Computed values

Task: estimate the DFT (LDA) result for Li₂FeNi₃O₈ (space group No. 166) (+2.25% biaxial strain in the (0001) plane).
Answer: ε_⊥ (normal to the (0001) plane) -1.621 %